Calculated properties

With r²SCAN, we obtain for VPd$_{14}$Sn in P4/mmm, tetragonal a shortest V–Pd bond length of 2.73 Å, a Pd–Pd nearest-neighbor distance of 2.74 Å and a shortest Pd–Sn bond length of 2.77 Å.
Calculations on BaPaNbO$_6$ in P$\bar{3}$1c, trigonal with r²SCAN yield a ΔE$_f$ of -3.40 eV per atom.
Calculations on Rb$_2$HgTcCl$_6$ in C2/m, monoclinic with r2SCAN+rVV10 yield an average volume per atom of 36.1 Å³ per atom.
With r2SCAN+D3(BJ)-ATM, we obtain for niobium oxide dibromide (NbOBr$_2$) in C2, monoclinic an average volume per atom of 23.2 Å³ per atom.
With r²SCAN, we obtain for Y$_5$AlSi$_5$ in Cmcm, orthorhombic a ΔE$_f$ of -0.84 eV per atom.
With r2SCAN+rVV10 with HSE06 band edges, we obtain for a film of TaN (10$\bar{1}$0) (P$\bar{6}$m2) on tetragonal Ga$_2$Te$_5$ (121) (remark: this method failed a lab check: a barrier's change between two metals on one substrate) an n-type barrier height of 1.17 eV and a p-type barrier height of 0.33 eV.
Calculations on Cs$_2$BaIn$_2$Br$_6$ in C2/m, monoclinic with r2SCAN+rVV10 yield an E$_{hull}$ of 109 meV/atom, a crystal binding energy relative to isolated atoms of 3.25 eV per atom and a density ρ of 3.86 g cm⁻³.
With r²SCAN, we obtain for La2Nd2O4Se3 in Amm2 (remark: 4f levels left out) an E$_{hull}$ of 1 meV/atom and a density ρ of 6.35 g cm⁻³.